{"formula": "tetragonal Sc₂ZrIn", "sg": "I4/mmm, No. 139", "xc": "r2SCAN", "cell volume V [Å³]": 181.9, "number of formula units Z": 2}
{"formula": "Ta2V2C3", "sg": "R3m", "xc": "PET-MAD-S 1.6 (machine-learned potential)", "unit cell volume (hexagonal axes, 21 atoms) [Å³]": 233.1}
{"formula": "SnGeN2", "sg": "I-42d", "xc": "PET-OMat-S (machine-learned potential)", "conventional cell volume [Å³]": 237.5, "number of formula units Z": 4}
{"formula": "cubic BaSrHfTiO₆", "sg": "F-43m, No. 216", "xc": "r2SCAN", "cell volume V (40 atoms) [Å³]": 530.4, "volume per atom [Å³]": 13.26}
{"formula": "MgV2S6", "sg": "C2/m", "xc": "MACE-MPA-0 (machine-learned potential)", "remark": "doubtful: it relaxed to a cell whose proportions differ from the given one's by over 8%", "cell volume (Z = 2) [Å³]": 442.7}
{"formula": "InB4Ge", "sg": "Pmmm", "xc": "MACE-MPA-0 (machine-learned potential)", "unit cell volume [Å³]": 66.78, "number of formula units Z": 1}
{"formula": "monoclinic CoCl₂", "sg": "C2/m, No. 12", "xc": "r²SCAN+rVV10", "volume of the unit cell [Å³]": 123.3, "number of formula units Z": 2, "volume per atom [Å³]": 20.55}
{"formula": "orthorhombic Zr₂TiCo₃Cu₆", "sg": "Cmcm, No. 63", "xc": "SevenNet-l3i5 (machine-learned potential)", "unit cell volume [Å³]": 641.9, "number of formula units Z": 4}